DFT results

We ran MACE-MPA-0 (machine-learned potential) on KRbI2O6 (space group Pm) and found that its unit-cell volume is 194.8 Å³ and its number of atoms in the cell is 10.